PbSnO₃/LaScO₃ heterojunction grown on KTaO₃(001)
functional: a dielectric-dependent hybrid + spin-orbit coupling
valence band discontinuity ΔE_v (positive if higher in PbSnO₃): 0.384 eV
computed band gap of PbSnO₃: 3.183 eV
computed band gap of LaScO₃: 6.200 eV

β-Al₀.₂₅In₀.₅Ga₁.₂₅O₃/β-(AlₓGa₁₋ₓ)₂O₃ (x = 0.625) heterojunction grown on β-Ga₂O₃(010)
functional: a dielectric-dependent hybrid + spin-orbit coupling
remark: this method failed a lab check: barrier for holes
valence band discontinuity ΔE_v (positive if higher in β-Al₀.₂₅In₀.₅Ga₁.₂₅O₃): 0.212 eV

AlₓGa₁₋ₓN (x = 0.375)/InₓGa₁₋ₓN (x = 0.25) heterojunction grown on Al₀.₀₆₂₅Ga₀.₉₃₇₅N(0001)
functional: HSE06 + spin-orbit coupling
remark: this method failed a lab check: barrier for holes
valence band discontinuity ΔE_v (positive if higher in Al₀.₃₇₅Ga₀.₆₂₅N): -0.518 eV

Al₀.₁₈₇₅Ga₀.₈₁₂₅As₀.₅₆₂₅Sb₀.₄₃₇₅/In₀.₀₆₂₅Ga₀.₉₃₇₅P₀.₅Sb₀.₅ heterojunction grown on GaAs(001)
functional: HSE06 + spin-orbit coupling
valence band discontinuity ΔE_v (positive if higher in Al₀.₁₈₇₅Ga₀.₈₁₂₅As₀.₅₆₂₅Sb₀.₄₃₇₅): 0.076 eV
computed band gap of Al₀.₁₈₇₅Ga₀.₈₁₂₅As₀.₅₆₂₅Sb₀.₄₃₇₅: 1.090 eV
computed band gap of In₀.₀₆₂₅Ga₀.₉₃₇₅P₀.₅Sb₀.₅: 1.220 eV

KₓNa₁₋ₓTaO₃ (x = 0.5)/BiGaₓSc₁₋ₓO₃ (x = 0.5) heterojunction grown on SrTiO₃(001)
functional: a dielectric-dependent hybrid + spin-orbit coupling
valence band discontinuity ΔE_v (positive if higher in K₀.₅Na₀.₅TaO₃): -0.942 eV
computed band gap of K₀.₅Na₀.₅TaO₃: 4.009 eV
computed band gap of BiGa₀.₅Sc₀.₅O₃: 3.363 eV

InSb/ZnₓCd₁₋ₓTe (x = 0.0625) heterojunction grown on InSb(110)
functional: HSE06 + spin-orbit coupling
valence band discontinuity ΔE_v (positive if higher in InSb): 0.702 eV
computed band gap of InSb: 0.0771 eV
computed band gap of Zn₀.₀₆₂₅Cd₀.₉₃₇₅Te: 1.26 eV

YScO3/SrSnO3 on YScO3(001)
functional: a dielectric-dependent hybrid + spin-orbit coupling
valence band discontinuity ΔE_v (positive if higher in YScO₃): 0.912 eV
computed band gap of YScO₃: 6.718 eV
computed band gap of SrSnO₃: 4.598 eV

La0.5Y0.5Sc0.25In0.75O3/Ba0.5Ca0.5ZrO3 on Ba0.5Ca0.5ZrO3(001)
functional: a dielectric-dependent hybrid + spin-orbit coupling
valence band discontinuity ΔE_v (positive if higher in La₀.₅Y₀.₅Sc₀.₂₅In₀.₇₅O₃): 0.524 eV
computed band gap of La₀.₅Y₀.₅Sc₀.₂₅In₀.₇₅O₃: 5.315 eV
computed band gap of Ba₀.₅Ca₀.₅ZrO₃: 5.555 eV

GaAs₁₋ₓSbₓ (x = 0.4375)/CdS₁₋ₓSeₓ (x = 0.3125) heterojunction grown on GaP₀.₃₇₅Sb₀.₆₂₅(110)
functional: HSE06 + spin-orbit coupling
valence band discontinuity ΔE_v (positive if higher in GaAs₀.₅₆₂₅Sb₀.₄₃₇₅): 1.493 eV
computed band gap of GaAs₀.₅₆₂₅Sb₀.₄₃₇₅: 0.734 eV
computed band gap of CdS₀.₆₈₇₅Se₀.₃₁₂₅: 1.792 eV

K₀.₅Na₀.₅Ta₀.₇₅Sb₀.₂₅O₃/Sr₀.₅Pb₀.₅Hf₀.₅Ge₀.₅O₃ heterojunction grown on NdGaO₃(001)
functional: a dielectric-dependent hybrid + spin-orbit coupling
valence band discontinuity ΔE_v (positive if higher in K₀.₅Na₀.₅Ta₀.₇₅Sb₀.₂₅O₃): -1.419 eV
computed band gap of K₀.₅Na₀.₅Ta₀.₇₅Sb₀.₂₅O₃: 4.578 eV
computed band gap of Sr₀.₅Pb₀.₅Hf₀.₅Ge₀.₅O₃: 4.075 eV

Ge/InₓGa₁₋ₓAs (x = 0.125) heterojunction grown on Ge(110)
functional: HSE06 + spin-orbit coupling
valence band discontinuity ΔE_v (positive if higher in Ge): 0.498 eV
computed band gap of Ge: 0.716 eV
computed band gap of In₀.₁₂₅Ga₀.₈₇₅As: 1.110 eV